{"formula": "tetragonal Cu₃Mo₂", "sg": "P4/nmm", "xc": "MS-PBEl", "refractive index at 193 nm": 1.088}
{"formula": "Sr3GeO", "sg": "Pnma", "case": "at 4 GPa", "xc": "MN12-SX", "refractive index at 193 nm": 1.310, "extinction coefficient at 193 nm": 1.368}